{"formula": "N1 Ti1", "xc": "DFT-LDA", "volume of the conventional unit cell [Å³]": 72.59, "number of formula units Z": 4}
{"formula": "trigonal As1 In6 N5", "sg": "P31m", "xc": "PBEsol0", "volume of the unit cell (Z = 1) [Å³]": 200.0, "volume per atom [Å³]": 16.67}
{"formula": "Rb(H2SeO3)(HSeO3)", "sg": "P212121", "xc": "HSE", "unit cell volume (Z = 4) [Å³]": 706.1}
{"formula": "tetragonal Cl4 K1 Rb1 Ru1 Se2", "sg": "I-4m2", "xc": "SCAN+rVV10", "volume of the conventional unit cell (Z = 2) [Å³]": 458.7}
{"formula": "monoclinic Pb6 S2 Se1 Te3", "sg": "Cm", "xc": "GGA-PBEsol", "unit cell volume (Z = 2) [Å³]": 715.5}
{"formula": "orthorhombic Am2 Ba3 O5 Te1", "sg": "Pmmm", "xc": "r²SCAN", "conventional cell volume [Å³]": 246.1, "number of atoms in the cell": 11}
{"formula": "half-Heusler NaCdAs", "xc": "r²SCAN", "volume of the unit cell (12 atoms) [Å³]": 280.3}
{"formula": "rhombohedral Al2 Co2 Cu1", "sg": "R-3m", "xc": "GGA-PBE", "unit-cell volume (hexagonal axes, 15 atoms) [Å³]": 191.3}
{"formula": "hexagonal Br3 Cs1 Mg1", "sg": "P6_3/mmc", "xc": "GGA-PBE", "volume of the conventional unit cell [Å³]": 350.0, "number of atoms in the cell": 10, "volume per atom [Å³]": 35.00}
{"formula": "PNO2H6", "sg": "C2/m", "xc": "rVV10", "unit-cell volume [Å³]": 176.0, "number of atoms in the cell": 20}
{"formula": "rhombohedral In2 Se1 Te1", "sg": "R3m", "xc": "PET-MAD-S 1.6+D3(BJ) (machine-learned potential)", "unit cell volume (hexagonal axes, 12 atoms) [Å³]": 386.4}
{"formula": "rhombohedral Cs1 O6 Ta3", "sg": "R-3", "xc": "r²SCAN+rVV10", "unit-cell volume (hexagonal axes) [Å³]": 1013, "number of formula units Z": 6}
{"formula": "monoclinic Cs1 Sb1 Se2", "sg": "C2/c", "xc": "r²SCAN+rVV10", "unit-cell volume [Å³]": 634.7, "number of atoms in the cell": 16, "volume per atom [Å³]": 39.67}
{"formula": "MgZnSe2", "sg": "Pmc21", "xc": "r²SCAN", "conventional cell volume [Å³]": 196.0, "number of formula units Z": 2}
{"formula": "FeRh6Pt2", "sg": "P42/mnm", "xc": "r²SCAN", "unit cell volume (Z = 2) [Å³]": 251.3}
{"formula": "rhombohedral Ag2 C2 Cd1 O6", "sg": "R-3", "xc": "HSE", "unit cell volume (hexagonal axes, 33 atoms) [Å³]": 413.5, "volume per atom [Å³]": 12.53}